Computed values

We ran r²SCAN on Al1 Co1 Ni1 Ti1 (space group F-43m) (remark: doubtful: a missing or small moment may come from starting with too little spin, or none) and found that its volume of the conventional unit cell (16 atoms) is 196.3 Å³.
We ran r2SCAN+rVV10 on Br1 H1 O1 Sn1 (space group C2/m) and found that its volume of the conventional unit cell (16 atoms) is 293.8 Å³.
We ran r²SCAN on MgSO (space group Imm2) and found that its volume of the conventional unit cell (Z = 2) is 87.48 Å³.
When Zr4AlC2 (space group Cmcm) is calculated with r²SCAN, the volume of the conventional unit cell (28 atoms) is 468.7 Å³.
We ran PET-OMAD-S (machine-learned potential) on Ag2H2F5 (space group Immm) and found that its volume of the conventional unit cell is 236.5 Å³ and its number of atoms in the cell is 18.
We ran MACE-MPA-0 (machine-learned potential) on Ge2 La1 Rh2 (space group I4/mmm) and found that its volume of the conventional unit cell is 189.8 Å³ and its number of atoms in the cell is 10.
We ran PET-OMat-S (machine-learned potential) on Co1 Pd1 (space group P-3m1) and found that its volume of the conventional unit cell is 79.65 Å³, its number of atoms in the cell is 6 and its volume per atom is 13.27 Å³.
When Ag1 O8 S2 Zn1 (space group C2/m) is calculated with r²SCAN, the volume of the conventional unit cell is 293.8 Å³ and the number of atoms in the cell is 24.